DFT results

- EuAs2O6 [P-31m]: DFT-r2SCAN μ_0M_s 0.72 T, electron spin polarisation at εF 87 %